DFT results

Compound	Functional	Result
TaAs(001) on top of NiSi(001)	r²SCAN+rVV10	minimum distance across the interface d_min 2.44 Å
Pm-3m ScAl3(110) on Cc Cu2GeSe3(010)	r²SCAN+rVV10	minimum distance across the interface d_min 2.46 Å; interfacial dipole -1.43 eV
NbAu2(11-20) on top of cubic BN(100)	r²SCAN+rVV10	minimum distance across the interface d_min 1.94 Å; interfacial dipole -1.81 eV
SmRh(110) on top of Bi2O2Te(103)	r²SCAN+rVV10	minimum distance across the interface d_min 2.08 Å; interfacial dipole -0.879 eV
Au(111) on top of InF3(01-12), coincidence cell 2	r²SCAN+rVV10	minimum distance across the interface d_min 2.44 Å
Pm-3m ScPt3(100) on P4/nmm BiOI(001)	r²SCAN+rVV10	minimum distance across the interface d_min 2.63 Å
Hf5Te4(110) on top of NbP(001)	r²SCAN+rVV10	minimum distance across the interface d_min 2.67 Å
Cu3NbSe4(100) on top of Cu2ZnSnS4(001)	r²SCAN+rVV10	minimum distance across the interface d_min 2.27 Å
P63/mmc MnBi(10-10) on Fm-3m RbI(110)	r²SCAN+rVV10	minimum distance across the interface d_min 2.94 Å; interfacial dipole 1.60 eV
Ag(100) on top of BP(100)	r²SCAN+rVV10	minimum distance across the interface d_min 2.37 Å; interfacial dipole -1.11 eV
MnGa(001) on top of cubic C(100)	r²SCAN+rVV10	minimum distance across the interface d_min 1.96 Å
NbTe2(10-1) on top of CaCd2Sb2(10-11)	r²SCAN+rVV10	minimum distance across the interface d_min 2.91 Å; interfacial dipole 0.87 eV